DFT (r2SCAN) predicts that CaMgGe [Pnma] has a mean Bader basin volume V_Bader of Ca of 15.2 Å3, a mean Bader basin volume V_Bader of Mg of 7.7 Å3 and a mean Bader basin volume V_Bader of Ge of 46.4 Å3.
r²SCAN+rVV10 gives Cs3Er3US8 [R-3m] a mean Bader basin volume V_Bader of Cs of 36.1 Å3, a mean Bader basin volume V_Bader of Er of 14.9 Å3, a mean Bader basin volume V_Bader of U of 19.5 Å3 and a mean Bader basin volume V_Bader of S of 32.3 Å3.
DFT (r2SCAN) predicts that La6Co3Zn [P21/m] has a mean Bader basin volume V_Bader of La of 29.8 Å3, a mean Bader basin volume V_Bader of Co of 23.4 Å3 and a mean Bader basin volume V_Bader of Zn of 30.0 Å3.
DFT (r2SCAN) predicts that α-Mg2P2O7 [P21/c] has a mean Bader basin volume V_Bader of Mg of 4.9 Å3, a mean Bader basin volume V_Bader of P of 2.7 Å3 and a mean Bader basin volume V_Bader of O of 14.9 Å3.
DFT (r2SCAN) gives Ag3Zn2Ga [Cmcm] a mean Bader basin volume V_Bader of Ag of 18.0 Å3, a mean Bader basin volume V_Bader of Zn of 14.5 Å3 and a mean Bader basin volume V_Bader of Ga of 15.7 Å3.
DFT (r2SCAN) gives YGa2 [I41/amd] a mean Bader basin volume V_Bader of Y of 17.0 Å3 and a mean Bader basin volume V_Bader of Ga of 22.8 Å3.
r²SCAN+rVV10 gives C12H18O5 [Pc] a mean Bader basin volume V_Bader of C of 7.6 Å3, a mean Bader basin volume V_Bader of H of 6.1 Å3 and a mean Bader basin volume V_Bader of O of 16.7 Å3.
DFT (r2SCAN) predicts that TbCoGa [Pnma] has a mean Bader basin volume V_Bader of Tb of 17.0 Å3, a mean Bader basin volume V_Bader of Co of 17.8 Å3 and a mean Bader basin volume V_Bader of Ga of 18.3 Å3.
DFT (r2SCAN) predicts that SnWO4 [P213] has a mean Bader basin volume V_Bader of Sn of 21.7 Å3, a mean Bader basin volume V_Bader of W of 11.6 Å3 and a mean Bader basin volume V_Bader of O of 16.6 Å3.
DFT (r2SCAN) predicts that USi3 [Pm-3m] has a mean Bader basin volume V_Bader of U of 18.0 Å3 and a mean Bader basin volume V_Bader of Si of 15.7 Å3.
DFT (r2SCAN) predicts that Ti8NiAg3 [P4/mmm] has a mean Bader basin volume V_Bader of Ni of 17.6 Å3 and a mean Bader basin volume V_Bader of Ag of 22.0 Å3.
DFT (r2SCAN) gives CeNi2Sn2 [P4/nmm] a mean Bader basin volume V_Bader of Ce of 21.6 Å3, a mean Bader basin volume V_Bader of Ni of 16.5 Å3 and a mean Bader basin volume V_Bader of Sn of 22.4 Å3.